C₁₉H₁₂BrN (P-1)
functional: r2SCAN+rVV10
hole mass (along a): 2.4 m_e
hole mass (at 3° from b): 20 m_e

amorphous In17Se83
functional: r2SCAN+rVV10
remark: a learned potential made the glass; this method failed its lab check; its conductivities tend to be low
Allen-Feldman thermal conductivity at 300 K: 0.146 W/(m K)
thermal diffusivity at 300 K: 0.108 mm²/s

MgPd3Sn (C2/c), (100) surface
functional: r2SCAN meta-GGA
surface energy: 1.08 J/m2

Sm4Pd4Si3 (C2/c)
functional: r2SCAN meta-GGA
states at the Fermi level: 0.50 per eV per atom

MgPtAl (Pnma)
functional: r2SCAN meta-GGA
plasma frequency: 5.84 eV
rms Fermi velocity: 8.16 ×10⁵ m/s
resistivity times mean free path: 12.6 ×10⁻¹⁶ Ω m²
lowest plasma frequency: 5.31 eV
highest plasma frequency: 6.35 eV
resistivity times mean free path along best axis: 10.4 ×10⁻¹⁶ Ω m²

CrRh₂Ni₉ (P4/mmm)
functional: GGA-PBEsol
elastic constant C13: 192.0 GPa
elastic constant C33: 320.3 GPa
elastic constant C44: 147.3 GPa
largest spin moment on one atom: 1.528 μB
Poisson's ratio (Hill average): 0.304
longitudinal speed of sound in a polycrystal: 6.194 km/s

C7H8AgN3O4 (P-1)
functional: r2SCAN+rVV10
electron mass (at 10° from [10−1]): 1.9 m_e
electron mass (at 15° from [111]): 9.3 m_e
electron mass (at 21° from the normal to the ac plane): 27 m_e

Bi2OS2 (P4/nmm), +3% biaxial strain in the (110) plane, other dimensions held
functional: MACE-MPA-0+D3(BJ) (machine-learned potential)
remark: without LO-TO splitting
top optical phonon: 495 cm-1

Ca₂Y₃Co₅C₅ (Pmmm)
functional: r2SCAN meta-GGA
largest atomic moment: 1.52 μB
magnetisation: 0.00 T
size of the spin polarisation at Fermi level: 0.00 %
lead of parallel spins over the best other order: -58.6 meV per magnetic atom

Mg₃RhGa₂ (Immm), ε_[100] = -2%, uniaxial
functional: r2SCAN meta-GGA
lowest optical phonon at the zone centre (negative if imaginary): 77.03 cm⁻¹

SrAl₂Se₂S₂ (Cccm), temperature: 600 K
functional: r2SCAN+rVV10
frequency below which heat is carried (50%): 45 cm-1
frequency below which heat is carried (90%): 164 cm-1

K₄Au₂SbAs (Amm2)
functional: r2SCAN+rVV10
mean Bader basin volume (K): 23.1 Å³
mean Bader basin volume (Au): 34.7 Å³
mean Bader basin volume (Sb): 46.1 Å³
mean Bader basin volume (As): 39.2 Å³

Sc₄NiBi₂ (I4/mcm)
functional: r2SCAN meta-GGA
mean Bader basin volume (Sc): 13.0 Å³
mean Bader basin volume (Ni): 24.9 Å³
mean Bader basin volume (Bi): 44.2 Å³

CdZn₃S₄ (P-43m), holes
functional: HSE06 + spin-orbit coupling
Seebeck coefficient at 600 K (doping 1e+18 per cm³): 691 μV/K
Seebeck coefficient at 600 K (doping 1e+19 per cm³): 493 μV/K
Seebeck coefficient at 600 K (doping 1e+20 per cm³): 299 μV/K
Seebeck coefficient at 600 K (doping 1e+21 per cm³): 126 μV/K

HfP₂O₇ (P2₁/c)
functional: r2SCAN meta-GGA
bulk modulus: 67 GPa

Os(0001) on LiTaO3(10−10) (lithium niobate structure)
functional: r2SCAN+rVV10
spacing: 2.13 Å